{"compound": "YNiAl2", "space_group": "Cmcm", "method": "DFT-r2SCAN", "cell volume V [Å³]": 283.8, "number of atoms in the cell": 16}
{"compound": "N-Nb2O5", "space_group": "C2/m", "method": "DFT-r2SCAN", "volume of the unit cell [Å³]": 1584, "number of formula units Z": 16}
{"compound": "LaCu3Mn4O11", "space_group": "Cm", "method": "DFT-r2SCAN", "volume of the conventional unit cell (38 atoms) [Å³]": 395.2, "volume per atom [Å³]": 10.40}
{"compound": "B7P2Bi3Sb2", "space_group": "R3m", "method": "Hartree-Fock", "unit-cell volume (hexagonal axes) [Å³]": 737.5, "number of formula units Z": 3}
{"compound": "SrMg4O5", "space_group": "P21/m", "method": "DFT-r2SCAN", "unit-cell volume (Z = 8) [Å³]": 924.0}
{"compound": "SnSi7", "space_group": "Cm", "method": "PET-OMat-S (machine-learned potential)", "cell volume [Å³]": 352.5, "number of formula units Z": 2}
{"compound": "Cs4BaU3O12", "space_group": "I-4m2", "method": "DFT-r2SCAN", "unit cell volume (Z = 2) [Å³]": 822.8}
{"compound": "MgTaCu2", "space_group": "P4/mmm", "method": "LAK", "cell volume V [Å³]": 61.90, "number of atoms in the cell": 4, "volume per atom [Å³]": 15.47}
{"compound": "Cu2O", "space_group": "Pn-3m", "method": "DFT-PBE", "volume of the conventional unit cell (6 atoms) [Å³]": 79.43, "volume per atom [Å³]": 13.24}
{"compound": "SbN", "space_group": "C2/m", "method": "PET-OMat-S+D3(BJ) (machine-learned potential)", "unit cell volume (Z = 4) [Å³]": 238.6}
{"compound": "Rb2C2O4", "space_group": "P21/c", "method": "DFT-r2SCAN", "unit cell volume [Å³]": 535.4, "number of formula units Z": 4}
{"compound": "Ga7PBi6", "space_group": "I-4m2", "method": "DFT-PBEsol", "volume of the conventional unit cell [Å³]": 835.3, "number of formula units Z": 2, "volume per atom [Å³]": 29.83}